First-principles data

We ran r²SCAN on Sr2PdCu4Ge3 (P-4m2) and found that its principal EFG component Vzz at the Sr site is 0.70 ×10²¹ V/m², its asymmetry parameter of the electric field gradient at Sr is 0.87, its absolute value of the nuclear quadrupole coupling constant of strontium is 5.15 MHz, its highest pure quadrupole resonance frequency of strontium is 0.804 MHz, its principal EFG component Vzz at the Pd site is 5.42 ×10²¹ V/m² and its asymmetry parameter of the electric field gradient at Pd is 0.00.
When TlAgMn2Br8 (P-3) is calculated with r²SCAN+U+rVV10, the principal EFG component Vzz at the Tl site is -1.47 ×10²¹ V/m², the asymmetry parameter of the electric field gradient at Tl is 0.00, the principal EFG component Vzz at the Ag site is -1.16 ×10²¹ V/m², the asymmetry parameter of the electric field gradient at Ag is 0.00, the principal EFG component Vzz at the Mn site is -0.22 ×10²¹ V/m² and the asymmetry parameter of the electric field gradient at Mn is 0.00.
We ran r²SCAN on Ca2Pt4ZnGe3 (P-4m2) and found that its principal EFG component Vzz at the Ca site is 0.94 ×10²¹ V/m², its asymmetry parameter of the electric field gradient at Ca is 0.07, its absolute value of the nuclear quadrupole coupling constant of calcium is 0.931 MHz, its highest pure quadrupole resonance frequency of calcium is 0.199 MHz, its principal EFG component Vzz at the Zn site is 1.04 ×10²¹ V/m² and its asymmetry parameter of the electric field gradient at Zn is 0.00.
We ran r²SCAN+rVV10 on Ba2CdAsP (Cmc21) and found that its principal EFG component Vzz at the Cd site is -6.38 ×10²¹ V/m², its asymmetry parameter of the electric field gradient at Cd is 0.71, its principal EFG component Vzz at the As site is 14.6 ×10²¹ V/m², its asymmetry parameter of the electric field gradient at As is 0.96, its absolute value of the nuclear quadrupole coupling constant of arsenic is 110 MHz and its highest pure quadrupole resonance frequency of arsenic is 62.6 MHz.
We ran r²SCAN+rVV10 on Y4ScSe7 (Cm) and found that its principal EFG component Vzz at the Sc site is 0.56 ×10²¹ V/m², its asymmetry parameter of the electric field gradient at Sc is 0.41, its absolute value of the nuclear quadrupole coupling constant of scandium is 2.98 MHz and its highest pure quadrupole resonance frequency of scandium is 0.628 MHz.
When Sc3RhGaAl2Si2 (Amm2) is calculated with r²SCAN, the principal EFG component Vzz at the Rh site is 2.69 ×10²¹ V/m², the asymmetry parameter of the electric field gradient at Rh is 0.99, the principal EFG component Vzz at the Ga site is -6.82 ×10²¹ V/m², the asymmetry parameter of the electric field gradient at Ga is 0.51, the absolute value of the nuclear quadrupole coupling constant of gallium is 28.2 MHz and the highest pure quadrupole resonance frequency of gallium is 14.7 MHz.
We ran r²SCAN on La2EuPt3Pb3 (Amm2) and found that its principal EFG component Vzz at the La site is -4.44 ×10²¹ V/m², its absolute value of the nuclear quadrupole coupling constant of lanthanum is 22.1 MHz, its highest pure quadrupole resonance frequency of lanthanum is 4.72 MHz and its principal EFG component Vzz at the Eu site is 2.73 ×10²¹ V/m².
When Ca2NbO3N (Cmc21) is calculated with r²SCAN, the principal EFG component Vzz at the Ca site is 3.57 ×10²¹ V/m², the asymmetry parameter of the electric field gradient at Ca is 0.31, the absolute value of the nuclear quadrupole coupling constant of calcium is 3.52 MHz, the highest pure quadrupole resonance frequency of calcium is 0.746 MHz, the principal EFG component Vzz at the Nb site is 7.54 ×10²¹ V/m² and the asymmetry parameter of the electric field gradient at Nb is 0.04.
When Sr2IrIn6 (P-3m1) is calculated with r²SCAN, the principal EFG component Vzz at the Sr site is 0.97 ×10²¹ V/m², the asymmetry parameter of the electric field gradient at Sr is 0.00, the absolute value of the nuclear quadrupole coupling constant of strontium is 7.15 MHz, the highest pure quadrupole resonance frequency of strontium is 1.19 MHz, the principal EFG component Vzz at the In site is -12.6 ×10²¹ V/m² and the asymmetry parameter of the electric field gradient at In is 0.04.
We ran r²SCAN on CaEuRh2Sn4 (Amm2) and found that its principal EFG component Vzz at the Ca site is -2.31 ×10²¹ V/m², its asymmetry parameter of the electric field gradient at Ca is 0.72, its absolute value of the nuclear quadrupole coupling constant of calcium is 2.28 MHz, its highest pure quadrupole resonance frequency of calcium is 0.461 MHz, its principal EFG component Vzz at the Eu site is -10.9 ×10²¹ V/m² and its asymmetry parameter of the electric field gradient at Eu is 0.88.
We ran r²SCAN on Sc2ZrRh5Si2 (P4/mbm) and found that its principal EFG component Vzz at the Sc site is -1.14 ×10²¹ V/m², its asymmetry parameter of the electric field gradient at Sc is 0.87, its absolute value of the nuclear quadrupole coupling constant of scandium is 6.05 MHz, its highest pure quadrupole resonance frequency of scandium is 1.19 MHz, its principal EFG component Vzz at the Zr site is -1.27 ×10²¹ V/m² and its asymmetry parameter of the electric field gradient at Zr is 0.00.
When Ba8SrAu5 (C2/m) is calculated with r²SCAN, the principal EFG component Vzz at the Sr site is -0.90 ×10²¹ V/m², the asymmetry parameter of the electric field gradient at Sr is 0.20 and the absolute value of the nuclear quadrupole coupling constant of strontium is 6.61 MHz.
We ran r²SCAN+rVV10 on RbCeSiS4 (P21) and found that its principal EFG component Vzz at the Rb site is 2.63 ×10²¹ V/m², its asymmetry parameter of the electric field gradient at Rb is 0.46, its absolute value of the nuclear quadrupole coupling constant of rubidium is 8.48 MHz, its highest pure quadrupole resonance frequency of rubidium is 4.39 MHz, its principal EFG component Vzz at the Si site is -1.09 ×10²¹ V/m² and its asymmetry parameter of the electric field gradient at Si is 0.43.
We ran r²SCAN on CuVO3 (Cm) and found that its principal EFG component Vzz at the Cu site is 3.72 ×10²¹ V/m², its asymmetry parameter of the electric field gradient at Cu is 0.91, its absolute value of the nuclear quadrupole coupling constant of copper is 19.8 MHz, its highest pure quadrupole resonance frequency of copper is 11.2 MHz, its principal EFG component Vzz at the V site is 3.82 ×10²¹ V/m² and its asymmetry parameter of the electric field gradient at V is 0.94.
We ran r²SCAN on Pt2FeGe (Fmmm) and found that its principal EFG component Vzz at the Fe site is 0.51 ×10²¹ V/m², its principal EFG component Vzz at the Ge site is -6.75 ×10²¹ V/m², its asymmetry parameter of the electric field gradient at Ge is 0.31, its absolute value of the nuclear quadrupole coupling constant of germanium is 32.0 MHz and its highest pure quadrupole resonance frequency of germanium is 5.29 MHz.
When RbCdAuSe2 (Cmme) is calculated with r²SCAN+rVV10, the principal EFG component Vzz at the Se site is -9.47 ×10²¹ V/m² and the asymmetry parameter of the electric field gradient at Se is 0.98.
When La2Pt8Sb (Amm2) is calculated with r²SCAN, the principal EFG component Vzz at the La site is -7.05 ×10²¹ V/m², the asymmetry parameter of the electric field gradient at La is 0.55, the absolute value of the nuclear quadrupole coupling constant of lanthanum is 35.1 MHz, the highest pure quadrupole resonance frequency of lanthanum is 7.29 MHz, the principal EFG component Vzz at the Sb site is 7.66 ×10²¹ V/m² and the asymmetry parameter of the electric field gradient at Sb is 0.58.
We ran r²SCAN on Sr2Eu(AsO4)2 (R-3m) and found that its principal EFG component Vzz at the Sr site is -7.91 ×10²¹ V/m², its asymmetry parameter of the electric field gradient at Sr is 0.00, its absolute value of the nuclear quadrupole coupling constant of strontium is 58.3 MHz, its highest pure quadrupole resonance frequency of strontium is 9.72 MHz, its principal EFG component Vzz at the Eu site is -25.1 ×10²¹ V/m² and its asymmetry parameter of the electric field gradient at Eu is 0.00.
When LiTlPbCl4 (P21/m) is calculated with r²SCAN+rVV10, the principal EFG component Vzz at the Pb site is 14.0 ×10²¹ V/m² and the asymmetry parameter of the electric field gradient at Pb is 0.46.
We ran r²SCAN on SrPd3Au9 (C2/m) and found that its principal EFG component Vzz at the Sr site is 1.84 ×10²¹ V/m², its asymmetry parameter of the electric field gradient at Sr is 0.49, its absolute value of the nuclear quadrupole coupling constant of strontium is 13.6 MHz and its highest pure quadrupole resonance frequency of strontium is 2.21 MHz.
When Y2Co17H3 (R-3m) is calculated with r²SCAN, the principal EFG component Vzz at the Y site is 2.52 ×10²¹ V/m², the asymmetry parameter of the electric field gradient at Y is 0.00, the principal EFG component Vzz at the H site is -0.23 ×10²¹ V/m², the asymmetry parameter of the electric field gradient at H is 0.01, the absolute value of the nuclear quadrupole coupling constant of hydrogen is 0.016 MHz and the highest pure quadrupole resonance frequency of hydrogen is 0.012 MHz.
When Nb4SiBi2 (I4/mcm) is calculated with r²SCAN, the principal EFG component Vzz at the Nb site is -4.45 ×10²¹ V/m², the asymmetry parameter of the electric field gradient at Nb is 0.99, the absolute value of the nuclear quadrupole coupling constant of niobium is 34.4 MHz, the highest pure quadrupole resonance frequency of niobium is 5.25 MHz, the principal EFG component Vzz at the Si site is 3.16 ×10²¹ V/m² and the asymmetry parameter of the electric field gradient at Si is 0.00.
We ran r²SCAN on Sr2GaTiO6 (Fm-3m) and found that its principal EFG component Vzz at the Sr site is 0.00 ×10²¹ V/m², its principal EFG component Vzz at the Ga site is 0.00 ×10²¹ V/m², its principal EFG component Vzz at the Ti site is 0.00 ×10²¹ V/m², its principal EFG component Vzz at the O site is 1.69 ×10²¹ V/m², its asymmetry parameter of the electric field gradient at O is 0.00 and its absolute value of the nuclear quadrupole coupling constant of oxygen is 1.05 MHz.
When RhIr(BO3)2 (R-3) is calculated with r²SCAN, the principal EFG component Vzz at the O site is -12.1 ×10²¹ V/m², the asymmetry parameter of the electric field gradient at O is 0.15, the absolute value of the nuclear quadrupole coupling constant of oxygen is 7.47 MHz and the highest pure quadrupole resonance frequency of oxygen is 2.23 MHz.
When Na3Tl3MgI8 (R-3m) is calculated with r²SCAN+rVV10, the principal EFG component Vzz at the Na site is 0.162 ×10²¹ V/m², the asymmetry parameter of the electric field gradient at Na is 0.41, the absolute value of the nuclear quadrupole coupling constant of sodium is 0.408 MHz, the highest pure quadrupole resonance frequency of sodium is 0.210 MHz, the principal EFG component Vzz at the Tl site is -5.54 ×10²¹ V/m² and the asymmetry parameter of the electric field gradient at Tl is 0.60.
We ran r²SCAN on V5Mn4Pd (P4/mmm) and found that its principal EFG component Vzz at the Pd site is 0.96 ×10²¹ V/m², its asymmetry parameter of the electric field gradient at Pd is 0.00, its absolute value of the nuclear quadrupole coupling constant of palladium is 15.4 MHz and its highest pure quadrupole resonance frequency of palladium is 4.61 MHz.
When SrCuGe2 (Cmcm) is calculated with r²SCAN, the principal EFG component Vzz at the Sr site is -1.95 ×10²¹ V/m², the asymmetry parameter of the electric field gradient at Sr is 0.50, the absolute value of the nuclear quadrupole coupling constant of strontium is 14.4 MHz, the highest pure quadrupole resonance frequency of strontium is 2.35 MHz, the principal EFG component Vzz at the Cu site is -1.69 ×10²¹ V/m² and the asymmetry parameter of the electric field gradient at Cu is 0.90.
We ran r²SCAN+rVV10 on Cs5H3I2 (C2/m) and found that its principal EFG component Vzz at the I site is 1.56 ×10²¹ V/m², its asymmetry parameter of the electric field gradient at I is 0.11, its absolute value of the nuclear quadrupole coupling constant of iodine is 26.0 MHz and its highest pure quadrupole resonance frequency of iodine is 7.77 MHz.
We ran r²SCAN on Gd2CF2 (P-3m1) and found that its principal EFG component Vzz at the Gd site is 4.74 ×10²¹ V/m², its asymmetry parameter of the electric field gradient at Gd is 0.07, its absolute value of the nuclear quadrupole coupling constant of gadolinium is 145 MHz, its highest pure quadrupole resonance frequency of gadolinium is 72.8 MHz, its principal EFG component Vzz at the C site is -0.03 ×10²¹ V/m² and its asymmetry parameter of the electric field gradient at C is 0.25.
When NOClF4 (I4cm) is calculated with r²SCAN+rVV10, the principal EFG component Vzz at the N site is -13.4 ×10²¹ V/m², the asymmetry parameter of the electric field gradient at N is 0.00, the absolute value of the nuclear quadrupole coupling constant of nitrogen is 6.62 MHz, the highest pure quadrupole resonance frequency of nitrogen is 4.96 MHz, the principal EFG component Vzz at the Cl site is -75.8 ×10²¹ V/m² and the asymmetry parameter of the electric field gradient at Cl is 0.02.
When BaSrMgBi2 (Cmc21) is calculated with r²SCAN+rVV10, the principal EFG component Vzz at the Ba site is 5.42 ×10²¹ V/m², the asymmetry parameter of the electric field gradient at Ba is 0.44, the absolute value of the nuclear quadrupole coupling constant of barium is 30.9 MHz, the highest pure quadrupole resonance frequency of barium is 16.0 MHz, the principal EFG component Vzz at the Sr site is 2.68 ×10²¹ V/m² and the asymmetry parameter of the electric field gradient at Sr is 0.21.
When LiCoMnO4 (Imma) is calculated with r²SCAN+U, the principal EFG component Vzz at the Li site is -0.035 ×10²¹ V/m², the asymmetry parameter of the electric field gradient at Li is 0.30, the absolute value of the nuclear quadrupole coupling constant of lithium is 0.034 MHz, the highest pure quadrupole resonance frequency of lithium is 0.017 MHz, the principal EFG component Vzz at the Co site is 1.93 ×10²¹ V/m² and the asymmetry parameter of the electric field gradient at Co is 0.07.